First-principles data

When orthorhombic ZrSi2C3 [Imm2] is calculated with r2SCAN, the directionally averaged hole effective mass (harmonic mean) is 0.813 mₑ. When rhombohedral GaScO3 [R3m] is calculated with PBEsol, the directionally averaged hole effective mass (harmonic mean) is 0.650 mₑ. When orthorhombic ordered BaLaCuS2Te0.5Se0.5 [Amm2] is calculated with vdW-DF2 (remark: doubtful), the directionally averaged hole effective mass (harmonic mean) is 0.818 mₑ. When tetragonal B5H9 [I4mm] is calculated with rev-vdW-DF2 (remark: doubtful), the directionally averaged hole effective mass (harmonic mean) is 2.198 mₑ. We ran HSEsol on C10H8Br2F2N2Pd [P-1] (remark: doubtful) and found that its directionally averaged hole effective mass (harmonic mean) is 2.134 mₑ. When LaTaO4 [P-4m2] is calculated with r2SCAN, the directionally averaged hole effective mass (harmonic mean) is 6.765 mₑ. We ran r2SCAN on tetragonal BeZn2CdSe4 [P-42m] and found that its directionally averaged hole effective mass (harmonic mean) is 0.327 mₑ. We ran PBEsol on monoclinic Tl2SiS3 [C2/m] and found that its directionally averaged hole effective mass (harmonic mean) is 0.583 mₑ. We ran PBEsol on CsRbLi2Cl4 [Amm2] (remark: doubtful) and found that its directionally averaged hole effective mass (harmonic mean) is 1.508 mₑ. When Mg6Te5Se [C2/m] (-1.2% uniaxial strain along [010]) is calculated with TASK, the directionally averaged hole effective mass (harmonic mean) is 0.419 mₑ. When cubic Ne [Fm-3m] is calculated with HSE06+D3 (remark: doubtful: two programs disagree under rVV10), the directionally averaged hole effective mass (harmonic mean) is 5.896 mₑ. We ran vdW-DF-cx on monoclinic SbAs5S3Se6 [Cm] and found that its directionally averaged hole effective mass (harmonic mean) is 0.353 mₑ. We ran LDA on monoclinic CI3F3Ge [C2/m] and found that its directionally averaged hole effective mass (harmonic mean) is 1.771 mₑ. When tetragonal YCuOSe [P4/nmm] is calculated with r2SCAN, the directionally averaged hole effective mass (harmonic mean) is 0.662 mₑ. We ran TM on orthorhombic ordered Cd0.25Zn0.75O [Amm2] (remark: doubtful: the cell isn't fully relaxed) and found that its directionally averaged hole effective mass (harmonic mean) is 0.169 mₑ. We ran r2SCAN on rhombohedral ordered Zn0.75Cd0.25O2 [R-3] and found that its directionally averaged hole effective mass (harmonic mean) is 1.141 mₑ, its maximum zone-centre vibrational frequency of the computational cell is 873.4 cm-1 and its mixing energy relative to ZnO2 and CdO2 in the Pa-3 structure is 19.46 meV/atom.